When AgCuZrTe<sub>3</sub> in C2/m is calculated with r2SCAN+rVV10, the elastic tensor component C<sub>44</sub> is 14.7 GPa, the elastic tensor component C<sub>55</sub> is 24.3 GPa, the elastic tensor component C<sub>66</sub> is 21.5 GPa, the elastic tensor component C<sub>15</sub> is 8.8 GPa, the elastic tensor component C<sub>25</sub> is 5.8 GPa and the elastic tensor component C<sub>35</sub> is 7.5 GPa.
When BaSrPdO<sub>3</sub> in C2/m is calculated with r²SCAN, the elastic tensor component C<sub>46</sub> is 4.8 GPa.
We ran r²SCAN on MgGa<sub>9</sub>Al<sub>2</sub> in P4/mmm (remark: elastically unstable) and found that its elastic tensor component C<sub>11</sub> is 63.4 GPa, its elastic tensor component C<sub>12</sub> is 66.7 GPa, its elastic tensor component C<sub>13</sub> is 54.5 GPa, its elastic tensor component C<sub>33</sub> is 74.5 GPa, its elastic tensor component C<sub>44</sub> is 12.4 GPa and its elastic tensor component C<sub>66</sub> is 10.0 GPa.
When V2CrCo3Ga2 in Pn-3m is calculated with r²SCAN, the elastic tensor component C<sub>11</sub> is 287 GPa, the elastic tensor component C<sub>12</sub> is 146 GPa and the elastic tensor component C<sub>44</sub> is 146 GPa.
We ran r²SCAN on MoMnCo in Imma and found that its elastic tensor component C<sub>11</sub> is 391 GPa, its elastic tensor component C<sub>12</sub> is 98.8 GPa, its elastic tensor component C<sub>13</sub> is 137 GPa, its elastic tensor component C<sub>22</sub> is 444 GPa, its elastic tensor component C<sub>23</sub> is 119 GPa and its elastic tensor component C<sub>33</sub> is 409 GPa.
When FeAlW<sub>2</sub>O<sub>8</sub> in P-1 is calculated with r2SCAN+U, the elastic tensor component C<sub>24</sub> is -8.7 GPa, the elastic tensor component C<sub>25</sub> is -23.0 GPa, the elastic tensor component C<sub>26</sub> is -13.4 GPa, the elastic tensor component C<sub>34</sub> is -0.8 GPa, the elastic tensor component C<sub>35</sub> is -24.0 GPa and the elastic tensor component C<sub>36</sub> is 1.6 GPa.
We ran r²SCAN on pseudowollastonite-type SrGeO<sub>3</sub> and found that its elastic tensor component C<sub>11</sub> is 99.9 GPa, its elastic tensor component C<sub>12</sub> is 39.7 GPa, its elastic tensor component C<sub>13</sub> is 60.0 GPa, its elastic tensor component C<sub>22</sub> is 98.0 GPa, its elastic tensor component C<sub>23</sub> is 61.1 GPa and its elastic tensor component C<sub>33</sub> is 140 GPa.
We ran r²SCAN on Cs<sub>2</sub>HfF<sub>6</sub> in P-3m1 and found that its elastic tensor component C<sub>11</sub> is 44.5 GPa, its elastic tensor component C<sub>12</sub> is 19.6 GPa, its elastic tensor component C<sub>13</sub> is 16.9 GPa, its elastic tensor component C<sub>33</sub> is 32.6 GPa, its elastic tensor component C<sub>44</sub> is 14.1 GPa and its elastic tensor component C<sub>14</sub> is -3.0 GPa.